{"compound": "Tl2ZnSnTe4", "space_group": "I-42m", "method": "r²SCAN", "cell volume [Å³]": 524.3, "number of formula units Z": 2}
{"compound": "Ca2PdPtH8", "space_group": "C2/m", "method": "TPSS", "unit cell volume [Å³]": 255.2, "number of atoms in the cell": 24}